Values from experiment

UPt2Sn (P63/mmc, ZrPt2Al type, low-temperature C/T, lowest T or extrapolated to 0 K) | measured | Sommerfeld coefficient 17 mJ/(mol K²)
CeAl3 (C/T extrapolated to 0 K) | measured | Sommerfeld coefficient 1620 mJ/(mol K²)
YFe4P12 (Im-3, filled skutterudite) | measured | Sommerfeld coefficient 27 mJ/(mol K²)
Nb3Ge (Pm-3n, A15, unirradiated, derived from upper critical field slope) | measured | Sommerfeld coefficient 26 mJ/(mol K²)